Computed values

- orthorhombic Pd14 Pt1 Se1 [Amm2]: r²SCAN formation energy 0.02 eV/atom
- monoclinic As4 Hf1 Ni2 Pd2 Zr2 [Pm]: r²SCAN formation energy -0.88 eV/atom
- triclinic C13H12Cl2FeN3O3 [P-1]: r2SCAN+rVV10 formation energy -0.30 eV/atom
- chalcopyrite ZnSnP2: BLYP formation energy -0.23 eV/atom; vs observed: formation enthalpy = -86.6 kJ/mol
- tetragonal Fe4 Si1 [I4/m]: r²SCAN formation energy -0.12 eV/atom
- cubic Ce1 Pd3 Se4 [Pm-3n]: r²SCAN formation energy -0.97 eV/atom
- monoclinic Ca2 Ga2 Ge1 O7 [P21]: r²SCAN formation energy -2.49 eV/atom
- orthorhombic Ce2 Ni1 Zn3 [Pmm2]: GGA-PBEsol formation energy -0.26 eV/atom
- InSeS [C2/m]: r²SCAN formation energy -0.61 eV/atom
- cubic H6 Mg2 Os1 [Fm-3m]: r²SCAN formation energy -0.40 eV/atom
- trigonal C6 Pb1 Si5 [P31m]: MS2 (remark: doubtful: it includes the strain energy of another functional's geometry) formation energy 0.07 eV/atom
- cubic Cr1 Ga6 La2 [Fm-3m]: r²SCAN formation energy -0.59 eV/atom
- tetragonal Cu1 P1 Te3 [P42/mnm]: GGA-PBEsol formation energy 0.11 eV/atom
- rhombohedral Ca2 La1 Ni6 Pt3 [R-3m]: r²SCAN formation energy -0.46 eV/atom
- cubic Au1 W3 [Pm-3n]: PET-OMat-S (machine-learned potential) formation energy 0.35 eV/atom
- monoclinic Fe5 Ni1 [P2/m]: HSE formation energy -0.04 eV/atom
- LaIr4B4 [P42/n]: MACE-MPA-0 (machine-learned potential) formation energy -0.58 eV/atom
- Y6NiAl2 [P-62m]: r²SCAN formation energy -0.30 eV/atom
- cubic Fe1 Hf1 Mn1 Rh1 [F-43m]: OFR2 formation energy -0.33 eV/atom
- cubic NiSe2: r²SCAN formation energy -0.33 eV/atom; vs observed: formation enthalpy = -108.78 kJ/mol, or -0.37582 eV/atom
- rhombohedral Ge2 Mg1 [R-3m]: PET-OMat-S (machine-learned potential) formation energy -0.04 eV/atom
- tetragonal Cu1 Hf4 Sc1 [P4/mmm]: r2SCAN+SOC formation energy -0.03 eV/atom
- rhombohedral Br6 Cs1 Np1 [R-3m]: r2SCAN+rVV10 formation energy -1.54 eV/atom
- cubic B1 Mg1 Rh3 [Pm-3m]: MACE-MPA-0 (machine-learned potential) formation energy -0.44 eV/atom
- orthorhombic Co1 Ir2 Sr2 [Immm]: r²SCAN formation energy -0.21 eV/atom
- orthorhombic N4 V1 W3 [Amm2]: PET-OMAD-S (machine-learned potential) formation energy -0.63 eV/atom
- alpha-Li5AlO4: r²SCAN formation energy -2.40 eV/atom
- monoclinic Cr2 Hg2 Se6 Ta1 [C2/m]: r2SCAN+rVV10 formation energy -0.60 eV/atom
- monoclinic Ba1 Sb3 [C2/m]: r2SCAN+rVV10 formation energy -0.69 eV/atom
- monoclinic Ge3 S1 Sn3 Te5 [Cm]: WC formation energy -0.25 eV/atom
- monoclinic Hf5 N5 O2 [C2/m]: r²SCAN formation energy -2.32 eV/atom
- CeScSi3 [Cmcm]: r²SCAN formation energy -0.73 eV/atom